According to HISS, Pd3Cu2 (R-3m) has a unit cell volume (hexagonal axes, 15 atoms) of 208.0 Å³ and a volume per atom of 13.87 Å³.
At the SevenNet-l3i5 (machine-learned potential) level, Zr5TiSn2 (I4/mmm, #139) shows a volume of the conventional unit cell of 348.4 Å³ and a number of formula units Z of 2.
According to TPSSh, K2TlInSb2 (Cm, #8) has a unit cell volume of 454.7 Å³ and a number of atoms in the cell of 12.
According to LAK, HfAgGe2 (P4/nmm, #129) has a volume of the unit cell of 148.4 Å³ and a number of formula units Z of 2.
At the r2SCAN+rVV10 level, ordered In0.2Al0.8Sb (I-4, #82) shows a unit-cell volume (20 atoms) of 602.8 Å³.
According to MACE-MPA-0 (machine-learned potential), InLiO (P4222, #93) has a volume of the conventional unit cell (Z = 4) of 204.6 Å³ and a volume per atom of 17.05 Å³.
According to DFT-LDA, InAl2P3 (Imm2) has a cell volume V (Z = 2) of 257.1 Å³.
At the DFT (PBEsol) level, SrMg2V2O8 (R3m, #160) shows a volume of the unit cell (hexagonal axes) of 481.1 Å³ and a number of atoms in the cell of 39.
According to DFT (r2SCAN), ScNiAl (Cmcm, #63) has a cell volume V of 368.4 Å³ and a number of atoms in the cell of 24.
At the DFT (r2SCAN) level, Na2TiSiS5 (Cmc21) shows a conventional cell volume of 753.1 Å³ and a number of atoms in the cell of 36.
At the PET-OMAD-S (machine-learned potential) level, Ru7Pt (P-6m2, #187) shows a unit cell volume (8 atoms) of 108.1 Å³ and a volume per atom of 13.52 Å³.
At the HSE06+D3(BJ) level, TaNb2S6 (Cm, #8) shows a cell volume V of 326.2 Å³ and a number of formula units Z of 2.
According to DFT (r2SCAN), La2TiO5 (P21/m, #11) has a unit-cell volume (16 atoms) of 246.9 Å³.
At the r2SCAN+rVV10 level, Ba2NiAuAs2 (P-6m2, #187) shows a cell volume V (Z = 1) of 153.3 Å³.
According to hybrid DFT (HSE06), Mg2Cr3O8 (P63mc, #186) has a unit cell volume of 268.1 Å³ and a number of formula units Z of 2.
At the DFT (PBEsol) level, Sc3C2Cl (P-3m1, #164) shows a cell volume of 87.64 Å³ and a number of atoms in the cell of 6.